Simulation summary

Task: estimate the r2SCAN with spin–orbit coupling result for hole transport in SrGeO4H2 (I-42d) (remark: The holes are so heavy that they may hop rather than move in bands, which the calculation assumes).
Answer: peak τ-scaled power factor σS²/τ at 300 K 15 ×10¹⁰ W/(m K² s), peak τ-scaled power factor σS²/τ at 600 K 14 ×10¹⁰ W/(m K² s) and peak τ-scaled power factor σS²/τ at 900 K 12 ×10¹⁰ W/(m K² s)

Q: What does r2SCAN with spin–orbit coupling give for electrons as charge carriers in Ag2InGaTe2Se2 (C2) (remark: The undoped crystal's own electrons and holes change the coefficient by 10 μV/K or more up to 10¹⁸ per cm³ at 900 K, and the second set's often at heavier doping and lower temperature too. Those values hang on the gap, and on giving electrons and holes the same relaxation time. r2SCAN usually makes a gap too narrow. HSE06 gives these bands a gap of 0.99 eV)?
A: The (S²σ/τ)_max at T = 900 K subject to abs(S) ≥ 100 μV/K is 5.4 ×10¹⁰ W/(m K² s).

Q: What does HSE06 with spin–orbit coupling give for electrons as charge carriers in calcium hydride iodide (CaHI) (P4/nmm)?
A: The peak τ-scaled power factor σS²/τ at 300 K is 5.7 ×10¹⁰ W/(m K² s) and the peak τ-scaled power factor σS²/τ at 900 K is 35 ×10¹⁰ W/(m K² s).

Q: What does HSE06 with spin–orbit coupling give for hole transport in ScPtP (scandium platinum phosphide) (Pnma)?
A: The peak τ-scaled power factor σS²/τ at 300 K is 1.6 ×10¹⁰ W/(m K² s), the peak τ-scaled power factor σS²/τ at 600 K is 5.1 ×10¹⁰ W/(m K² s) and the peak τ-scaled power factor σS²/τ at 900 K is 9.9 ×10¹⁰ W/(m K² s).